NbFeIrPt (I-4m2) was studied in r2SCAN, where its μ_0M_s equals 0.56 T and its spin polarization at EF equals -24 %.